Crystal & Space group & Method & Refractive index at long wavelengths & Electronic permittivity & Refractive index at 589 nm & Birefringence at long wavelengths & Birefringence at 589 nm & Abbe number \\
\hline
monoclinic Rb$_2$CaCeO$_4$ & P2/m & r2SCAN shifted to the HSE06 gap & 1.85 & 3.43 & 1.89 & 0.134 & 0.150 & 30 \\